First-principles data

Formula, Symmetry, Method, Frequency of the lowest Γ-point optical mode (negative values denote imaginary frequencies) [cm^-1]
GaNbO4, C2/m, r2SCAN, 110.8